Calculated properties

| compound | symmetry | method | unit cell volume (14 atoms) [Å³] | volume per atom [Å³] |
|---|---|---|---|---|
| SrZnTaO₄ | I4mm, #107 | MACE-MPA-0 (machine-learned potential) | 202.8 | 14.49 |